| formula | space group | functional | unit cell volume [Å³] | number of formula units Z |
|---|---|---|---|---|
| monoclinic Hf1 S3 | P21/m, monoclinic | r2SCAN+D3(BJ) | 161.8 | 2 |